Computed values

Q: What does r2SCAN+rVV10 give for Cs2AgAcI6 (No. 164)?
A: The average Bader charge of Cs is 0.86 e, the average Bader charge of Ag is 0.34 e, the average Bader charge of Ac is 1.99 e and the average Bader charge of I is -0.68 e.

Q: What does DFT-r2SCAN give for Sc3Ni2Rh (P4/mmm)?
A: The average Bader charge of Sc is 1.51 e, the average Bader charge of Ni is -1.45 e and the average Bader charge of Rh is -1.63 e.

Q: What does DFT-r2SCAN give for Ag4MgO6 (No. 166)?
A: The average Bader charge of Ag is 1.05 e, the average Bader charge of Mg is 1.75 e and the average Bader charge of O is -0.99 e.

Task: estimate the DFT-r2SCAN result for Cs2Mg(SeO4)2·6H2O (No. 14).
Answer: average Bader charge of Cs 0.91 e, average Bader charge of Mg 1.78 e, average Bader charge of H 0.64 e, average Bader charge of Se 2.95 e and average Bader charge of O -1.22 e

Q: What does DFT-r2SCAN give for AgBS2 (No. 4)?
A: The average Bader charge of Ag is 0.46 e, the average Bader charge of B is 1.74 e and the average Bader charge of S is -1.10 e.

Q: What does DFT-r2SCAN give for MgHf2Cu2 (No. 127)?
A: The average Bader charge of Mg is 1.49 e, the average Bader charge of Hf is 1.21 e and the average Bader charge of Cu is -1.95 e.

Q: What does DFT-r2SCAN give for Co4AgGa5 (P4/mmm)?
A: The average Bader charge of Co is -0.33 e, the average Bader charge of Ag is -0.20 e and the average Bader charge of Ga is 0.30 e.

Task: estimate the r2SCAN+rVV10 result for TlBeCl3 (No. 12).
Answer: average Bader charge of Tl 0.79 e, average Bader charge of Be 1.72 e and average Bader charge of Cl -0.84 e

Task: estimate the DFT-r2SCAN result for Ca3YIn2 (Pmc21).
Answer: average Bader charge of Ca 1.25 e, average Bader charge of Y 1.28 e and average Bader charge of In -2.52 e

Q: What does DFT-r2SCAN give for Ni9Ga2Sb (P4/mmm)?
A: The average Bader charge of Ni is -0.14 e, the average Bader charge of Ga is 0.45 e and the average Bader charge of Sb is 0.37 e.

Task: estimate the r2SCAN+U result for CeMn2SnO6 (No. 146).
Answer: average Bader charge of Ce 2.39 e, average Bader charge of Mn 1.52 e, average Bader charge of Sn 2.55 e and average Bader charge of O -1.33 e

Q: What does DFT-r2SCAN give for Eu2ZnP2 (No. 36)?
A: The average Bader charge of Eu is 1.35 e, the average Bader charge of Zn is 0.41 e and the average Bader charge of P is -1.55 e.

Q: What does DFT-r2SCAN give for GaAl4P5 (Imm2)?
A: The average Bader charge of Ga is 0.92 e, the average Bader charge of Al is 2.19 e and the average Bader charge of P is -1.93 e.

Q: What does r2SCAN+rVV10 give for C13H13F3N2O4S (P-1)?
A: The average Bader charge of C is 0.40 e, the average Bader charge of H is 0.10 e, the average Bader charge of O is -1.34 e, the average Bader charge of N is -1.31 e, the average Bader charge of S is 3.52 e and the average Bader charge of F is -0.68 e.

Task: estimate the DFT-r2SCAN result for Ti4RuAg (No. 123).
Answer: average Bader charge of Ti 0.68 e, average Bader charge of Ru -1.69 e and average Bader charge of Ag -1.03 e

Q: What does DFT-r2SCAN give for La2YRh4Ge3 (P-4m2)?
A: The average Bader charge of La is 1.55 e, the average Bader charge of Y is 1.53 e, the average Bader charge of Rh is -0.95 e and the average Bader charge of Ge is -0.28 e.